r2SCAN+rVV10 run on titanium dioxide (112) (I41/amd) on sodium lutetium sulfide (10-14) finished: separation work = 1.09 J/m^2, minimum distance across the interface d_min = 2.11 Å, interface dipole potential = 1.05 eV
r2SCAN+rVV10 run on pentatungsten trisilicide (101) on Sr3P2O8(0001) (remark: this method failed a lab check: work of separation) finished: separation work = 0.886 J/m^2